[DFT-r2SCAN] NiCu2P (R3m): density of states at the Fermi level = 0.42 per eV per atom
[DFT-r2SCAN] orthorhombic ScY3S4 (Cmmm, orthorhombic): density of states at the Fermi level = 0.46 per eV per atom
[r²SCAN+rVV10] tetragonal Bi3InPd4Sr2 (P-4m2, tetragonal): density of states at the Fermi level = 0.51 per eV per atom
[DFT-r2SCAN] Y5Rh4Ge10 (P4/mbm): density of states at the Fermi level = 0.35 per eV per atom